DFT results

B2 C1 Pt2 Y1 (space group I4/mmm), -1% uniaxial strain parallel to [001] by hybrid DFT (HSE06) -> density of states within about 0.2 eV of the Fermi energy 0.279 states/eV per atom, strain energy 1.348 meV per atom, longitudinal stress in uniaxial tension (+) or compression (−) -3.528 GPa